{"formula": "magnesium titanium nitride (MgTiN2)", "sg": "#122", "xc": "r2SCAN", "ρ [g/cm3]": 3.33, "energy above the convex hull of competing phases [meV atom⁻¹]": 123, "cohesive energy E_c [eV/atom]": 5.44}
{"formula": "Y4Ru3Au", "sg": "P4/mmm", "xc": "r2SCAN", "mean Bader atomic volume of yttrium [Å³]": 14.6, "mean Bader atomic volume of ruthenium [Å³]": 25.5, "mean Bader atomic volume of gold [Å³]": 28.0}
{"formula": "BaSrZr2O6", "sg": "Cmmm", "case": "holes", "xc": "r2SCAN with spin–orbit coupling", "thermoelectric power at 600 K and a carrier density of 1e+18 cm⁻³ [μV K⁻¹]": 799, "thermoelectric power at 600 K and a carrier density of 1e+19 cm⁻³ [μV K⁻¹]": 601, "thermoelectric power at 600 K and a carrier density of 1e+20 cm⁻³ [μV K⁻¹]": 404, "thermoelectric power at 600 K and a carrier density of 1e+21 cm⁻³ [μV K⁻¹]": 218}
{"formula": "C16H8Cl2Cu2N4O2", "sg": "#2", "xc": "r2SCAN+rVV10", "m* of holes at 4° from the a-axis [m₀]": 4.3, "effective mass of holes at 3° to the c-axis [m₀]": 22}
{"formula": "Cr2RuIr9 intermetallic", "sg": "#123", "xc": "r2SCAN", "modulus of the Cr atomic spin moment with SO coupling [μ_B]": 2.48}
{"formula": "LaAlSiO5", "sg": "#15", "xc": "r2SCAN", "remark": "doubtful", "harmonic mean of the directional hole effective masses [m₀]": 3.135}
{"formula": "potassium zinc plutonium oxide (KZnPuO5)", "sg": "#15", "xc": "r2SCAN", "electron effective mass for density of states calculations [m₀]": 2.7, "conduction-band effective DOS at room temperature [cm⁻³]": 1.1e+20, "splitting between the lowest CB and the next like-spin CB [eV]": 0.14, "hole effective mass m_p* [m₀]": 2.6, "density of states effective mass of holes [m₀]": 3.1, "effective valence band density of states (300 K) [cm⁻³]": 1.3e+20}
{"formula": "ScMgPd2 intermetallic", "sg": "#225", "xc": "r2SCAN", "optical reflectivity R at 450 nm [%]": 39, "optical reflectivity R at 550 nm [%]": 46, "optical reflectivity R at 633 nm [%]": 48, "optical reflectivity R at 650 nm [%]": 46}
{"formula": "Ba2La4As3O2", "sg": "#139", "xc": "r2SCAN+rVV10", "As 4s electron count per atom (filled states)": 1.6, "centre of gravity of the occupied As 4s states with respect to the Fermi energy [eV]": -10.47, "As 4p electron count per atom (filled states)": 4.1, "centre of gravity of the occupied As 4p states with respect to the Fermi energy [eV]": -2.52, "O 2p electron count per atom (filled states)": 4.8, "centre of gravity of the occupied O 2p states with respect to the Fermi energy [eV]": -4.97}
{"formula": "zirconium iron boride (Zr2Fe5B4)", "sg": "#69", "xc": "r2SCAN", "imaginary dielectric function ε_2 (interband only) at 3 eV": 14, "imaginary dielectric function ε_2 (interband only) at 5 eV": 9.6}
{"formula": "barium nickel copper antimonide (Ba2NiCuSb2)", "sg": "#187", "xc": "r2SCAN+rVV10", "spin polarization of the current [%]": -5}
{"formula": "Sr3Ag3Sn8 intermetallic", "sg": "#12", "xc": "r2SCAN", "mean atomic volume [Å³ per atom]": 27}